Within HSE06, VZrMoS$_{6}$ (No. 156) (remark: another spin order may be lower) is found to have a total magnetic moment of 1.05 μB/formula unit.

Within PBE, Ta$_{2}$TiS$_{6}$ (No. 162) is found to have a total spin moment per formula unit of 0.00 μB.

Ni$_{9}$CoLa$_{2}$ (No. 71) was studied in r2SCAN, where its total spin moment equals 4.65 μB per formula unit.

Within r2SCAN+rVV10, HoGaBr6 (P-1) (remark: 4f moments left out) is found to have a net moment per formula unit of 0.00 μB.

Sn$_{3}$Ga$_{4}$Co$_{6}$Ge (No. 5) was studied in HSE06 (remark: another spin order may be lower), where its magnetic moment equals 5.23 μB per formula unit.

RhCoTeO$_{6}$ (No. 163) was studied in r2SCAN+U, where its net moment per formula unit equals 4.00 μB.

Within r2SCAN+rVV10, SnGa$_{2}$MgN$_{4}$ (No. 121) is found to have a total spin moment of 0.00 μB/formula unit.

Within optB86b-vdW, In$_{2}$Na$_{2}$Rb$_{2}$O$_{3}$ (No. 2) is found to have a magnetic moment of 0.00 μB per formula unit.

TiH$_{2}$ (titanium(II) hydride) (No. 189) was studied in r2SCAN (remark: the magnetic order is undecided), where its magnetic moment equals 0.27 μB/formula unit.

Within PBEsol, Zr$_{3}$ScC$_{3}$Br$_{2}$ (No. 10) is found to have a total magnetic moment per formula unit of 0.00 μB.

Within SOGGA, Al$_{5}$FeY$_{3}$ (No. 189) (remark: not the ground state) is found to have a total spin moment per formula unit of 1.39 μB.

LaKTe$_{2}$ (No. 166) was studied in r2SCAN+rVV10, where its total magnetic moment per formula unit equals 0.00 μB.